1. orthorhombic TaPdTe₅ (Cmcm): r2SCAN+rVV10 absorption cross section per unit volume of a small sphere in water from 400 to 700 nm 18 μm²/μm³, absorption cross section per unit volume of a small sphere in water from 700 to 1350 nm 5.6 μm²/μm³
2. AuGe (P63/mmc): hybrid DFT (HSE06) mean density of states in a window of roughly ±0.2 eV centred on E_F 0.297 states/eV per atom, mean magnitude of the group velocity on the Fermi surface 12.26 10⁵ m/s